We ran DFT-r2SCAN on VFe$_2$AlB$_4$ (Pmmm) and found that its elastic modulus c$_{44}$ is 170 GPa, its elastic modulus c$_{55}$ is 154 GPa and its elastic modulus c$_{66}$ is 207 GPa.

When BaGa2 (Imma) is calculated with DFT-r2SCAN, the elastic modulus c$_{44}$ is 36.4 GPa, the elastic modulus c$_{55}$ is 34.2 GPa and the elastic modulus c$_{66}$ is 39.1 GPa.

We ran DFT-r2SCAN on Ti$_8$InBi$_2$ (C2/m) and found that its elastic modulus c$_{11}$ is 157 GPa, its elastic modulus c$_{12}$ is 67.1 GPa, its elastic modulus c$_{13}$ is 42.2 GPa, its elastic modulus c$_{22}$ is 171 GPa, its elastic modulus c$_{23}$ is 73.3 GPa and its elastic modulus c$_{33}$ is 204 GPa.

We ran DFT-r2SCAN on V$_3$Cr$_2$Ni (P4/mmm) and found that its elastic modulus c$_{11}$ is 264 GPa, its elastic modulus c$_{12}$ is 94.5 GPa, its elastic modulus c$_{13}$ is 86.7 GPa, its elastic modulus c$_{33}$ is 275 GPa, its elastic modulus c$_{44}$ is 55.0 GPa and its elastic modulus c$_{66}$ is 68.5 GPa.

When NaSrYH$_6$ (P3) is calculated with DFT-r2SCAN, the elastic modulus c$_{11}$ is 80.4 GPa, the elastic modulus c$_{12}$ is 22.2 GPa, the elastic modulus c$_{13}$ is 18.6 GPa, the elastic modulus c$_{33}$ is 93.0 GPa, the elastic modulus c$_{44}$ is 35.4 GPa and the elastic modulus c$_{14}$ is -2.4 GPa.

When Y$_2$Ag$_2$Se$_3$S (Cm) is calculated with DFT-r2SCAN, the elastic modulus c$_{11}$ is 117 GPa, the elastic modulus c$_{12}$ is 29.8 GPa, the elastic modulus c$_{13}$ is 43.2 GPa, the elastic modulus c$_{22}$ is 115 GPa, the elastic modulus c$_{23}$ is 47.2 GPa and the elastic modulus c$_{33}$ is 86.6 GPa.

We ran r2SCAN+rVV10 on C$_4$H$_{16}$B$_2$N$_2$ (P-1) and found that its elastic modulus c$_{44}$ is 7.9 GPa, its elastic modulus c$_{55}$ is 4.5 GPa, its elastic modulus c$_{66}$ is 7.6 GPa, its elastic modulus c$_{14}$ is 0.1 GPa, its elastic modulus c$_{15}$ is 0.2 GPa and its elastic modulus c$_{16}$ is -1.6 GPa.

When chalcopyrite lithium indium diselenide (I-42d) is calculated with r2SCAN+rVV10, the elastic modulus c$_{11}$ is 45.3 GPa, the elastic modulus c$_{12}$ is 28.0 GPa, the elastic modulus c$_{13}$ is 32.0 GPa, the elastic modulus c$_{33}$ is 51.5 GPa, the elastic modulus c$_{44}$ is 22.6 GPa and the elastic modulus c$_{66}$ is 19.4 GPa.

We ran DFT-r2SCAN on PuNi3-type PrNi$_3$ and found that its elastic modulus c$_{11}$ is 198 GPa, its elastic modulus c$_{12}$ is 110 GPa, its elastic modulus c$_{13}$ is 88.3 GPa, its elastic modulus c$_{33}$ is 200 GPa, its elastic modulus c$_{44}$ is 48.6 GPa and its elastic modulus c$_{14}$ is 6.2 GPa.

When Sr$_4$Ca$_3$Rh$_2$ (C2/m) is calculated with DFT-r2SCAN, the elastic modulus c$_{11}$ is 31.5 GPa, the elastic modulus c$_{12}$ is 16.8 GPa, the elastic modulus c$_{13}$ is 14.5 GPa, the elastic modulus c$_{22}$ is 43.3 GPa, the elastic modulus c$_{23}$ is 16.3 GPa and the elastic modulus c$_{33}$ is 29.5 GPa.

When Na$_3$IrO$_4$ (Cmmm) is calculated with DFT-r2SCAN, the elastic modulus c$_{11}$ is 128 GPa, the elastic modulus c$_{12}$ is 62.8 GPa, the elastic modulus c$_{13}$ is 59.4 GPa, the elastic modulus c$_{22}$ is 118 GPa, the elastic modulus c$_{23}$ is 41.9 GPa and the elastic modulus c$_{33}$ is 235 GPa.

When Ag2GaAlS4 (I-4) is calculated with DFT-r2SCAN, the elastic modulus c$_{16}$ is 0.4 GPa.

We ran DFT-r2SCAN on SrIr$_2$Ga$_2$ (Fddd) and found that its elastic modulus c$_{44}$ is 41.1 GPa, its elastic modulus c$_{55}$ is 50.6 GPa and its elastic modulus c$_{66}$ is 33.9 GPa.

When Mg$_2$TeSe (Cm) is calculated with r2SCAN+rVV10, the elastic modulus c$_{44}$ is 19.5 GPa, the elastic modulus c$_{55}$ is 15.9 GPa, the elastic modulus c$_{66}$ is 11.4 GPa, the elastic modulus c$_{15}$ is 2.1 GPa, the elastic modulus c$_{25}$ is 5.0 GPa and the elastic modulus c$_{35}$ is -8.1 GPa.

We ran r2SCAN+rVV10 on C$_4$H$_{12}$CoN$_2$O$_6$S$_2$ (P2$_1$/c) and found that its elastic modulus c$_{11}$ is 47.6 GPa, its elastic modulus c$_{12}$ is 14.5 GPa, its elastic modulus c$_{13}$ is 14.1 GPa, its elastic modulus c$_{22}$ is 27.4 GPa, its elastic modulus c$_{23}$ is 20.7 GPa and its elastic modulus c$_{33}$ is 44.7 GPa.

We ran r2SCAN+rVV10 on C8H8O4Zn (P-1) and found that its elastic modulus c$_{45}$ is 1.3 GPa, its elastic modulus c$_{46}$ is -3.8 GPa and its elastic modulus c$_{56}$ is 2.1 GPa.